First-principles data

Within r2SCAN+rVV10, RbHTe2O6F2 (P1) is found to have a magnetic moment per atom of 0.00 μB per atom.